Calculated properties

Task: estimate the r²SCAN result for Ni5Al3 (No. 65) (remark: without LO-TO splitting).
Answer: highest phonon wavenumber at q = 0 (without LO–TO splitting) 410 cm-1

Task: estimate the r2SCAN+rVV10 result for α-Hf(HPO4)2·H2O (remark: without LO-TO splitting).
Answer: highest phonon wavenumber at q = 0 (without LO–TO splitting) 3725 cm-1

Q: What does MACE-MPA-0 (machine-learned potential) give for SrNi2Si2 (No. 139) (under biaxial strain of -2.4% in the (001) plane) (remark: without LO-TO splitting)?
A: The highest phonon wavenumber at q = 0 (without LO–TO splitting) is 298 cm-1.

Q: What does PET-OMAD-S+D3(BJ) (machine-learned potential) give for cadmium cyanamide (No. 122) (under biaxial strain of -1.5% in the (100) plane) (remark: without LO-TO splitting)?
A: The highest phonon wavenumber at q = 0 (without LO–TO splitting) is 2081 cm-1.

Q: What does r²SCAN give for ordered Mg0.25Hg0.5Zn0.25Te (No. 156) (under +3.38% shear between [11-20] and [0001]) (remark: without LO-TO splitting)?
A: The highest phonon wavenumber at q = 0 (without LO–TO splitting) is 262 cm-1.

Task: estimate the HSE06 result for Na2AsF5 (No. 107) (remark: without LO-TO splitting).
Answer: highest phonon wavenumber at q = 0 (without LO–TO splitting) 660 cm-1

Q: What does r2SCAN+rVV10 give for Bi2Te2S (R3m) (remark: without LO-TO splitting)?
A: The highest phonon wavenumber at q = 0 (without LO–TO splitting) is 208 cm-1.

Q: What does MACE-MPA-0 (machine-learned potential) give for Ag2Sb2MnTe6 (C2/m) (remark: without LO-TO splitting)?
A: The highest phonon wavenumber at q = 0 (without LO–TO splitting) is 177 cm-1.